Computed values

We ran PBEsol on HfZr3CN2 (Imm2) and found that its cell volume V is 192.1 Å³ and its number of formula units Z is 2.

We ran r2SCAN+D3(BJ) on Ti2Re2S7Te (Pm) and found that its unit cell volume (12 atoms) is 227.4 Å³.